At the r2SCAN+rVV10 level, tetragonal BaPtAgBi2 (P4/nmm) shows a bare plasma frequency ωpl of 3.51 eV, a Fermi velocity vF (rms) of 6.91 ×10⁵ m/s, a product of electrical resistivity ρ and carrier mean free path λ of 28.5 ×10⁻¹⁶ Ω m², a smallest intraband plasma frequency of 2.49 eV, a maximum Drude plasma frequency of 3.93 eV and a ρ × λ (best axis) of 23.2 ×10⁻¹⁶ Ω m².
According to r2SCAN+U, monoclinic Ni(BrO3)2 (P21/c) has a bulk modulus B0 of 28 GPa.
According to r2SCAN+rVV10, orthorhombic La3YTe6 (Pnnm) has a hole mass along the b-axis of 0.21 m0, a hole effective mass along [001] of 0.73 m0 and a mh* along a of 0.81 m0.
At the r2SCAN with HSE06 band edges level, La on Sr's site in SrZr(PO4)2 (P-1) (remark: further charges may be stable) shows a (+/0) CTL above the VBM of 4.71 eV and a (+/0) CTL below the CBM of 1.38 eV.
At the r²SCAN level, tetragonal Mn2RhPb (I-4m2) shows a maximum atomic magnetic moment μ_max of 4.00 μB, a magnetisation μ0M of 0.00 T, a modulus of the electron spin polarization P(EF) of 0.00 % and a ferromagnetic stabilization energy relative to the lowest competing magnetic order of -143 meV per magnetic atom.
At the r²SCAN level, hexagonal Zr2IrAl3 (P63/mmc) shows a magnetic moment of 0.24 Bohr magnetons per atom.
At the r2SCAN+rVV10 level, Cs2SrCaBi2 (P-4m2) shows an average QTAIM charge of Cs of 0.68 e, an average QTAIM charge of Sr of 1.32 e, an average QTAIM charge of Ca of 1.36 e and an average QTAIM charge of Bi of -2.02 e.
At the r2SCAN shifted to the HSE06 gap level, cubic K4PaNb3O12 (Im-3m) shows a long-wavelength refractive index of 2.17, an electronic dielectric constant of 4.69, an index of refraction at 589 nm of 2.25, an Abbe number Vd of 18, an optical absorption edge at 1 μm⁻¹ (direct transitions only) of 3.87 eV and a calculated absorption onset relative to the band gap of 0.43 eV.
According to r2SCAN+rVV10, monoclinic La4PtSe2S (P2/m) has a bulk modulus B0 of 73 GPa.
According to r²SCAN, SrAu4Al2 (I4/mmm) has a number of electrons in occupied 5d states per Au atom of 9.7, an occupied Au 5d band center relative to the Fermi level of -5.07 eV, a number of electrons in occupied 3p states per Al atom of 2.6 and an occupied Al 3p band center relative to the Fermi level of -4.07 eV.
At the r²SCAN level, tetragonal Sr2Cu4SbAs3 (P-4m2) shows an electronic density of states at the Fermi level N(EF) of 0.29 per eV per atom.
At the r²SCAN level, cubic Nb6TeS (Pm-3) (SL with (m, n) = (1, 1)) shows a ΔEf of -0.20 eV per atom.
At the r²SCAN level, monoclinic AlNbO4 (C2/m) (calculated at 600 K) shows a κL along a of 6.8 W m-1 K-1, a b-direction phonon thermal conductivity kph of 9.7 W m-1 K-1 and a phonon thermal conductivity parallel to c of 7.2 W m-1 K-1.
According to r2SCAN+rVV10, monoclinic C2H8Cl6CuNZr (P21/c) has a formation energy relative to the convex hull of 39 meV/atom, a cohesive energy Ec of 3.90 eV per atom and a ρ of 2.46 g/cc.
According to MACE-MPA-0 (machine-learned potential), monoclinic Cs4LiNi5S8 (Pm) (dopants close together) has an E(pair) − E(isolated defects) of 0.848 eV.
According to r2SCAN+rVV10, rhombohedral NiPt3O8 (R-3m) has a cohesive energy per atom with spin-orbit coupling (SOC) of 4.37 eV per atom.
According to r2SCAN+rVV10 with HSE06 band edges, the Zn (0001) [P63/mmc]/LaAlO3 (0001) [R-3c] interface (remark: this method failed a lab check: a barrier's change between two metals on one substrate) has an n-type SBH of 0.902 eV and a p-type SBH of 4.34 eV.
According to HSE06, the V_Ti–V_O pair in rutile (TiO2) (remark: sensitive to the host's soft mode; shallow levels aren't counted) has a minimum stable defect charge q of -2 e.
At the PET-OMat-S (machine-learned potential) level, Hf3NbC2N2 (R3m) (remark: without LO-TO splitting) shows a highest optical phonon frequency at Γ of 642 1/cm.
At the PET-MAD-S 1.6 (machine-learned potential) level, cubic Y2Ir6B (Fm-3m) ((001) biaxial strain, ε∥ = +2%, ε⊥ = 0) shows a strain energy of 18.89 meV/atom and an average in-plane normal stress (+ tensile, − compressive) of 9.309 GPa.
According to r²SCAN, orthorhombic YHf2Sn (Cmcm) has a Bader volume averaged over Y sites of 18.2 Å³, a Bader volume averaged over Hf sites of 20.9 Å³ and a Bader volume averaged over Sn sites of 39.7 Å³.
At the r2SCAN+rVV10 level, amorphous Al0.54Sc0.28La0.18O1.5 (remark: a learned potential made the glass) shows a mass density of 4.039 g/cc, a modulus of elasticity of 113.224 GPa, a mean cation coordination number of 5.267, an average bond length of 2.064 angstrom and a formation energy per atom of -3.485 eV per atom.
According to r²SCAN, tetragonal TaV5Mo2 (I4/mmm) has an electronic density of states at the Fermi level N(EF) of 1.02 per eV per atom.
According to r2SCAN+rVV10 with HSE06 band edges, the point defect V_Si in o-SiP (4a site (0, 0.2, 0.44), most favorable growth conditions for the defect) (remark: further charges may be stable) has an energy of formation for net charge 0 with the electron chemical potential at the VBM of 2.20 eV, an energy of formation for net charge -1 with the electron chemical potential at the VBM of 3.49 eV and an energy of formation for net charge -2 with the electron chemical potential at the VBM of 4.85 eV.
At the r²SCAN level, the (10-11) surface of CaYPd4In2 (P-6m2) (ending in half a plane of In over Y) shows a work function Φ of 3.24 eV.
At the r2SCAN+U level, monoclinic K2CeMnO4 (P2/m) shows a formation energy relative to the convex hull of 50 meV/atom and a ρ of 4.51 g/cc.
At the r²SCAN level, trigonal Ba3PuZr2O9 (P-3m1) shows an electron effective mass along the c axis of 44 m0.
According to r2SCAN+rVV10, amorphous Si0.89N0.11 (mass density 2.247 g cm⁻³) (remark: a learned potential made the glass; this method failed its lab check; its conductivities tend to be low) has a thermal conductivity at 100 K from Allen-Feldman theory of 0.439 W m-1 K-1, a thermal conductivity at 150 K from Allen-Feldman theory of 0.580 W m-1 K-1, a thermal conductivity at 200 K from Allen-Feldman theory of 0.658 W m-1 K-1, a thermal conductivity at 250 K from Allen-Feldman theory of 0.705 W m-1 K-1, a thermal conductivity at 400 K from Allen-Feldman theory of 0.765 W m-1 K-1 and a thermal conductivity at 500 K from Allen-Feldman theory of 0.781 W m-1 K-1.
According to r2SCAN+rVV10, monoclinic K3NpS4 (P2/c) has a magnitude of the spin contribution to the neptunium magnetic moment in the presence of SOC of 2.21 μB and a magnitude of the spin contribution to the sulfur magnetic moment in the presence of SOC of 0.12 μB.
According to r²SCAN, tetragonal HfFePt2 (I4/mmm) has a quadrupole asymmetry parameter for hafnium of 0.00, a principal component of the electric field gradient at the iron site of 7.67 ×10²¹ V/m² and a quadrupole asymmetry parameter for iron of 0.00.
According to r²SCAN, hexagonal AlBO3 (P-62c) has a magnetic moment of 0.00 Bohr magnetons per atom.
According to LDA, the (010) facet of CoSb2-type IrN2 (slab thickness = 9.8 Å) (remark: doubtful: it includes the strain energy of another functional's geometry) has a surface energy σ of 2.99 J/m2.